DFT (r2SCAN) predicts that Ti₄NbNi (P4/mmm, tetragonal) has an elastic constant (C11) of 218 GPa, an elastic constant (C12) of 84.6 GPa, an elastic constant (C13) of 129 GPa, an elastic constant (C33) of 140 GPa, an elastic constant (C44) of 61.2 GPa and an elastic constant (C66) of 26.2 GPa. r2SCAN+D3(BJ) predicts that a neutral Se monovacancy (next to 2 Ir and 1 Ni) in IrNiSe₄ (C2/m, monoclinic) (36-atom cell, from the pure elements) has a formation energy of 1.92 eV. r2SCAN+SOC predicts that Sc₄CoNi₂Pt (R3̄m, rhombohedral) has an orbital moments (spins along c, Co) of 0.047 μB, an orbital moments (spins along c, Ni) of 0.031 μB, an orbital moments (spins along a, Co) of 0.047 μB and an orbital moments (spins along a, Ni) of 0.031 μB. DFT (r2SCAN) gives bilayer calcium ruthenate (Cmc2₁, orthorhombic) (at 300 K) a lattice thermal conductivity (a) of 5.4 W/(m K), a lattice thermal conductivity (b) of 5.5 W/(m K) and a lattice thermal conductivity (c) of 6.6 W/(m K).